First-principles data

crystal	symmetry	method	result
ZrSiSe	P4/nmm, no. 129	r²SCAN+rVV10	volume of the unit cell (Z = 2) 111.4 Å³
CoNi2	C2/m, no. 12	r²SCAN	volume of the conventional unit cell (12 atoms) 126.8 Å³
ordered Hg0.5Cd0.5Se	P-4m2, no. 115	r²SCAN+rVV10	unit cell volume 114.9 Å³; number of atoms in the cell 4
RbMnGaF6	P312, no. 149	r²SCAN	volume of the unit cell (Z = 1) 152.2 Å³
BaSrScNbO6	I-4	HSE	unit cell volume (20 atoms) 269.4 Å³
Ti2HfGa5	I4mm, no. 107	PET-OMat-S (machine-learned potential)	unit-cell volume (Z = 2) 269.5 Å³
VGaSi2	C2, no. 5	r²SCAN	volume of the unit cell (32 atoms) 461.1 Å³; volume per atom 14.41 Å³
GeCSi6	Pm, no. 6	GGA-PBE	unit-cell volume (8 atoms) 143.3 Å³
NbAsO3	P21, no. 4	r²SCAN+rVV10	volume of the conventional unit cell (Z = 16) 1150 Å³
hexachlorobenzene (C6Cl6)	-	DFT-LDA	conventional cell volume 414.0 Å³; number of atoms in the cell 24
Ni2B	I4/mcm	RPBE	unit cell volume 107.9 Å³; number of atoms in the cell 12
Pu5Ru2Pt	I4/mcm, no. 140	r²SCAN	unit-cell volume (Z = 4) 707.8 Å³
BaSiF6	R-3m	PET-MAD-S 1.6 (machine-learned potential)	conventional cell volume (hexagonal axes) 314.1 Å³; number of formula units Z 3
KHf2TiN4	R3m, no. 160	r²SCAN	volume of the unit cell (hexagonal axes, Z = 3) 302.2 Å³
SnHgTiTe4	R3m, no. 160	rVV10	cell volume (hexagonal axes) 653.1 Å³; number of formula units Z 3
Sr2CaLa2Ce3O12	Amm2	r²SCAN	volume of the conventional unit cell 624.4 Å³; number of formula units Z 2; volume per atom 15.61 Å³
CdCN2	R-3m, no. 166	optPBE-vdW	cell volume V (hexagonal axes, Z = 3) 165.2 Å³
Ba3O2	I41md, no. 109	r²SCAN	conventional cell volume 744.6 Å³; number of atoms in the cell 20
TiMoBC	Cmcm, no. 63	GGA-PBE	cell volume (16 atoms) 167.0 Å³; volume per atom 10.44 Å³
La4V5Si4O22	P-1, no. 2	r²SCAN+U	volume of the conventional unit cell 416.9 Å³; number of formula units Z 1
ScTiSb	P63/mmc	r²SCAN+rVV10	conventional cell volume 121.8 Å³; number of formula units Z 2
Y2SeS2	Ibca	r²SCAN+rVV10	unit cell volume 2116 Å³; number of atoms in the cell 80
BiCuOSe	P4/nmm	r²SCAN	unit cell volume 138.6 Å³; number of formula units Z 2
Rb4HI2Cl	Cmmm, no. 65	r²SCAN	unit cell volume (Z = 2) 710.5 Å³
ordered Hf0.5Zr0.5Zn6In	I4/mmm, no. 139	MACE-MPA-0 (machine-learned potential)	cell volume V 551.9 Å³; number of atoms in the cell 32
Sr2GeAs2	P21/c, no. 14	PET-OMAD-S (machine-learned potential)	unit cell volume 537.0 Å³; number of formula units Z 4; volume per atom 26.85 Å³
La3GaIn2	P4/mmm	HSE	unit cell volume (6 atoms) 177.0 Å³
GaAlB2N4	P3m1	MACE-MPA-0 (machine-learned potential)	unit cell volume 134.0 Å³; number of formula units Z 2; volume per atom 8.374 Å³
Zn2Mo3O8	P63mc, no. 186	vdW-DF3-opt2	unit cell volume (Z = 2) 287.3 Å³
PdPt5Ag2	Immm	HISS	unit cell volume (16 atoms) 246.9 Å³
BiF3	Fm-3m, no. 225	DFT-LDA	unit-cell volume 180.1 Å³; number of formula units Z 4
ZnAlAsSe	R3m, no. 160	PET-MAD-S 1.6 (machine-learned potential)	unit cell volume (hexagonal axes) 274.0 Å³; number of atoms in the cell 12